Stillinger-Weber (force field) predicts that Cd2HgZnTe4 (P3m1) has an elastic modulus C44 of 15.73 GPa, a ν_VRH of 0.321, an aggregate compressional wave velocity V_P of 3.311 km/s, a transverse acoustic velocity v_T in polycrystalline form of 1.700 km/s and a θ_D from the mean sound velocity of 177.9 K.

SevenNet-l3i5 (machine-learned potential) predicts that TiTaCu (P4/nmm) has an elastic modulus C44 of 51.44 GPa, a maximum zone-centre phonon frequency ω_max of the modelled cell of 252.4 cm-1, a ν_VRH of 0.406, an aggregate compressional wave velocity V_P of 4.583 km/s, a transverse acoustic velocity v_T in polycrystalline form of 1.826 km/s and a θ_D from the mean sound velocity of 244.8 K.

GGA-PBEsol gives Pb₃Sn₃S₂Se₄ (P-3m1) an elastic modulus C44 of 50.10 GPa, a ν_VRH of 0.265, an aggregate compressional wave velocity V_P of 3.725 km/s, a transverse acoustic velocity v_T in polycrystalline form of 2.107 km/s and a θ_D from the mean sound velocity of 234.3 K.

MACE-MPA-0 (machine-learned potential) gives Lu₄SbSe₃ (I4/mmm) an elastic modulus C44 of 18.33 GPa, a ν_VRH of 0.301, an aggregate compressional wave velocity V_P of 3.701 km/s, a transverse acoustic velocity v_T in polycrystalline form of 1.973 km/s and a θ_D from the mean sound velocity of 227.8 K.

EAM (force field) gives Ag₈Co (I4/mmm) (remark: not the ground state) an elastic modulus C44 of 55.31 GPa, a ν_VRH of 0.353, an aggregate compressional wave velocity V_P of 3.948 km/s, a transverse acoustic velocity v_T in polycrystalline form of 1.883 km/s and a θ_D from the mean sound velocity of 247.9 K.

PET-OMat-S (machine-learned potential) predicts that Mg₂GeSiAs₄ (I-4) has an elastic modulus C44 of 38.30 GPa, a ν_VRH of 0.283, an aggregate compressional wave velocity V_P of 4.914 km/s, a transverse acoustic velocity v_T in polycrystalline form of 2.703 km/s and a θ_D from the mean sound velocity of 307.4 K.

MACE-MPA-0 (machine-learned potential) gives SrYZn (P4/nmm) an elastic modulus C44 of 15.76 GPa, a ν_VRH of 0.294, an aggregate compressional wave velocity V_P of 3.294 km/s, a transverse acoustic velocity v_T in polycrystalline form of 1.779 km/s and a θ_D from the mean sound velocity of 185.1 K.

PET-MAD-S 1.6 (machine-learned potential) predicts that ScInSe₂ (P-3m1) has an elastic modulus C44 of 14.13 GPa, a ν_VRH of 0.269, an aggregate compressional wave velocity V_P of 3.580 km/s, a transverse acoustic velocity v_T in polycrystalline form of 2.013 km/s and a θ_D from the mean sound velocity of 224.9 K.

GGA-PBEsol predicts that Cu2In2SnSb (R3m) has an elastic modulus C44 of 22.32 GPa, a ν_VRH of 0.376, an aggregate compressional wave velocity V_P of 3.592 km/s, a transverse acoustic velocity v_T in polycrystalline form of 1.600 km/s and a θ_D from the mean sound velocity of 193.9 K.

MACE-MPA-0 (machine-learned potential) predicts that Fe2MnPt2Ni (P4mm) (remark: not the ground state) has an elastic modulus C44 of 113.4 GPa, a maximum zone-centre phonon frequency ω_max of the modelled cell of 240.5 cm-1, a ν_VRH of 0.304, an aggregate compressional wave velocity V_P of 4.963 km/s, a transverse acoustic velocity v_T in polycrystalline form of 2.633 km/s and a θ_D from the mean sound velocity of 367.1 K.

PET-OMat-S (machine-learned potential) predicts that Y₃Ru₂In (P4/mmm) has an elastic modulus C44 of 35.43 GPa, a ν_VRH of 0.299, an aggregate compressional wave velocity V_P of 4.291 km/s, a transverse acoustic velocity v_T in polycrystalline form of 2.297 km/s and a θ_D from the mean sound velocity of 271.8 K.

PET-OMAD-S (machine-learned potential) predicts that Ta₂NbWC₄ (P4mm) has an elastic modulus C44 of 92.12 GPa, a ν_VRH of 0.303, an aggregate compressional wave velocity V_P of 6.132 km/s, a transverse acoustic velocity v_T in polycrystalline form of 3.257 km/s and a θ_D from the mean sound velocity of 490.4 K.

GGA-PBEsol gives ScTiN (P-6m2) an elastic modulus C44 of 51.66 GPa, a ν_VRH of 0.238, an aggregate compressional wave velocity V_P of 7.501 km/s, a transverse acoustic velocity v_T in polycrystalline form of 4.397 km/s and a θ_D from the mean sound velocity of 608.9 K.

PET-MAD-S 1.6 (machine-learned potential) predicts that Ta₄W₂Mo₃ (P-3m1) has an elastic modulus C44 of 74.36 GPa, a ν_VRH of 0.316, an aggregate compressional wave velocity V_P of 4.266 km/s, a transverse acoustic velocity v_T in polycrystalline form of 2.212 km/s and a θ_D from the mean sound velocity of 288.4 K.

SevenNet-0 (machine-learned potential) predicts that Ba₃Sc₄O₉ (R-3m) has an elastic modulus C44 of 40.75 GPa, a ν_VRH of 0.281, an aggregate compressional wave velocity V_P of 6.237 km/s, a transverse acoustic velocity v_T in polycrystalline form of 3.442 km/s and a θ_D from the mean sound velocity of 464.7 K.

PET-OMAD-S (machine-learned potential) predicts that RhIrCu₄ (P4/mmm) has an elastic modulus C44 of 114.1 GPa, a ν_VRH of 0.315, an aggregate compressional wave velocity V_P of 5.031 km/s, a transverse acoustic velocity v_T in polycrystalline form of 2.617 km/s and a θ_D from the mean sound velocity of 378.2 K.

PET-OMat-S (machine-learned potential) gives CdHgSSe (P3m1) an elastic modulus C44 of 13.63 GPa, a ν_VRH of 0.350, an aggregate compressional wave velocity V_P of 3.292 km/s, a transverse acoustic velocity v_T in polycrystalline form of 1.582 km/s and a θ_D from the mean sound velocity of 173.5 K.

SevenNet-0+D3(BJ) (machine-learned potential) predicts that CsRbAg₂Te₂ (P-3m1) has an elastic modulus C44 of 8.99 GPa, a ν_VRH of 0.281, an aggregate compressional wave velocity V_P of 2.544 km/s, a transverse acoustic velocity v_T in polycrystalline form of 1.403 km/s and a θ_D from the mean sound velocity of 142.6 K.

GGA-PBEsol predicts that Rb2PoCl6 (Fm-3m) has an elastic modulus C44 of 7.46 GPa, a ν_VRH of 0.280, an aggregate compressional wave velocity V_P of 2.425 km/s, a transverse acoustic velocity v_T in polycrystalline form of 1.341 km/s and a θ_D from the mean sound velocity of 142.5 K.

PET-MAD-S 1.6+D3(BJ) (machine-learned potential) predicts that Sr₂H₂BrI (P4mm) has an elastic modulus C44 of 22.59 GPa, a ν_VRH of 0.228, an aggregate compressional wave velocity V_P of 3.553 km/s, a transverse acoustic velocity v_T in polycrystalline form of 2.111 km/s and a θ_D from the mean sound velocity of 242.8 K.

MACE-MPA-0 (machine-learned potential) gives Ta₃Fe₅ (R32) an elastic modulus C44 of 77.59 GPa, a ν_VRH of 0.321, an aggregate compressional wave velocity V_P of 4.718 km/s, a transverse acoustic velocity v_T in polycrystalline form of 2.422 km/s and a θ_D from the mean sound velocity of 338.4 K.

PET-OMAD-S (machine-learned potential) predicts that La₂PSe (R-3m) has an elastic modulus C44 of 54.51 GPa, a ν_VRH of 0.303, an aggregate compressional wave velocity V_P of 4.293 km/s, a transverse acoustic velocity v_T in polycrystalline form of 2.280 km/s and a θ_D from the mean sound velocity of 252.1 K.

r²SCAN predicts that CaRh₃SnGe (P-6m2) has an elastic modulus C44 of 73.90 GPa, a ν_VRH of 0.296, an aggregate compressional wave velocity V_P of 5.218 km/s, a transverse acoustic velocity v_T in polycrystalline form of 2.811 km/s and a θ_D from the mean sound velocity of 353.5 K.

MACE-MPA-0 (machine-learned potential) gives Pd₆NiAg (P4/mmm) an elastic modulus C44 of 73.88 GPa, a ν_VRH of 0.350, an aggregate compressional wave velocity V_P of 4.295 km/s, a transverse acoustic velocity v_T in polycrystalline form of 2.064 km/s and a θ_D from the mean sound velocity of 278.5 K.

GGA-PBEsol gives MgHgS₂ (R-3m) an elastic modulus C44 of -0.53 GPa.

PET-OMat-S (machine-learned potential) predicts that Zr₆ZnP₂ (P-62m) has an elastic modulus C44 of 65.02 GPa, a ν_VRH of 0.312, an aggregate compressional wave velocity V_P of 5.453 km/s, a transverse acoustic velocity v_T in polycrystalline form of 2.849 km/s and a θ_D from the mean sound velocity of 354.1 K.

MACE-MPA-0 (machine-learned potential) predicts that Sc₂InS (R3m) has an elastic modulus C44 of 45.31 GPa, a ν_VRH of 0.265, an aggregate compressional wave velocity V_P of 5.000 km/s, a transverse acoustic velocity v_T in polycrystalline form of 2.827 km/s and a θ_D from the mean sound velocity of 338.5 K.

PET-OMAD-S (machine-learned potential) predicts that SrCa₂P₂ (P-3m1) has an elastic modulus C44 of 34.84 GPa, a ν_VRH of 0.264, an aggregate compressional wave velocity V_P of 5.108 km/s, a transverse acoustic velocity v_T in polycrystalline form of 2.892 km/s and a θ_D from the mean sound velocity of 316.6 K.

PET-OMat-S (machine-learned potential) predicts that AuInAg₂ (P4/mmm) has an elastic modulus C44 of 15.92 GPa, a ν_VRH of 0.421, an aggregate compressional wave velocity V_P of 2.755 km/s, a transverse acoustic velocity v_T in polycrystalline form of 1.017 km/s and a θ_D from the mean sound velocity of 128.1 K.

SevenNet-0 (machine-learned potential) gives CaZn2AlSi (I-4m2) an elastic modulus C44 of 15.41 GPa, a ν_VRH of 0.387, an aggregate compressional wave velocity V_P of 4.645 km/s, a transverse acoustic velocity v_T in polycrystalline form of 1.995 km/s and a θ_D from the mean sound velocity of 251.9 K.

SevenNet-0 (machine-learned potential) gives MnFe₃PtNi₃ (P4mm) an elastic modulus C44 of 79.11 GPa, a ν_VRH of 0.339, an aggregate compressional wave velocity V_P of 4.880 km/s, a transverse acoustic velocity v_T in polycrystalline form of 2.407 km/s and a θ_D from the mean sound velocity of 350.3 K.

BLYP gives Sr2Sc2O5 (P4/mmm) an elastic modulus C44 of 41.57 GPa.